Simulation summary

## Ca6CTeCl6 (P4/mmm)
PET-OMat-S (machine-learned potential) results
Voigt–Reuss–Hill shear modulus: 21.77 GPa
modulus of elasticity (Hill average): 53.49 GPa
elastic stiffness constant C11: 77.48 GPa
elastic stiffness constant C12: 10.94 GPa
elastic stiffness constant C13: 10.68 GPa
elastic stiffness constant C33: 76.37 GPa

## In5N2PAs2 (No. 44)
PET-MAD-S 1.6 (machine-learned potential) results
Voigt–Reuss–Hill shear modulus: 35.28 GPa
modulus of elasticity (Hill average): 91.74 GPa
ν_H: 0.300
calculated Vickers hardness (empirical relation): 5.327 GPa
longitudinal sound velocity v_l (polycrystalline): 4.564 km/s
transverse sound velocity v_t of the polycrystalline aggregate: 2.439 km/s

## Cu3Au (No. 129)
PET-MAD-S 1.6 (machine-learned potential) results
Voigt–Reuss–Hill shear modulus: 26.13 GPa
modulus of elasticity (Hill average): 73.56 GPa
elastic stiffness constant C11: 144.9 GPa
elastic stiffness constant C12: 125.3 GPa
elastic stiffness constant C13: 131.1 GPa
elastic stiffness constant C33: 133.3 GPa
experiment: Cu3Au (fcc, Fm-3m): Young's modulus = 114.74 GPa (polycrystal)

## Mg4ZnO5 (I4/m)
PBEsol results
Voigt–Reuss–Hill shear modulus: 113.2 GPa
modulus of elasticity (Hill average): 276.7 GPa
elastic stiffness constant C11: 300.2 GPa
elastic stiffness constant C12: 92.93 GPa
elastic stiffness constant C13: 104.6 GPa

## Be2CuGaS4 (I-42m)
r2SCAN results
Voigt–Reuss–Hill shear modulus: 50.83 GPa
modulus of elasticity (Hill average): 129.1 GPa
elastic stiffness constant C11: 137.0 GPa
elastic stiffness constant C12: 68.22 GPa
elastic stiffness constant C13: 71.80 GPa
elastic stiffness constant C33: 143.0 GPa

## In2PAs (No. 11)
LDA results
Voigt–Reuss–Hill shear modulus: 30.42 GPa
modulus of elasticity (Hill average): 78.18 GPa
ν_H: 0.285
calculated Vickers hardness (empirical relation): 4.594 GPa
longitudinal sound velocity v_l (polycrystalline): 4.352 km/s

## Al2GaBAs4 (No. 156)
optB88-vdW results
Voigt–Reuss–Hill shear modulus: 42.72 GPa
modulus of elasticity (Hill average): 106.7 GPa
elastic stiffness constant C11: 127.6 GPa
elastic stiffness constant C12: 45.63 GPa
elastic stiffness constant C13: 31.26 GPa
elastic stiffness constant C33: 166.9 GPa

## Sn2PdNi (No. 11)
PET-OMat-S (machine-learned potential) results
Voigt–Reuss–Hill shear modulus: 26.27 GPa
modulus of elasticity (Hill average): 72.32 GPa
ν_H: 0.377
longitudinal sound velocity v_l (polycrystalline): 3.798 km/s
transverse sound velocity v_t of the polycrystalline aggregate: 1.690 km/s
elastic-constant Debye temperature T_D: 216.0 K